Computed values

hexagonal diamond Si (P63/mmc, no. 194)
functional: PET-MAD-S 1.6 (machine-learned potential)
cell volume V (4 atoms): 80.84 Å³

Ga2CdZnSr (C2, no. 5)
functional: PET-MAD-S 1.6 (machine-learned potential)
cell volume V (Z = 2): 216.4 Å³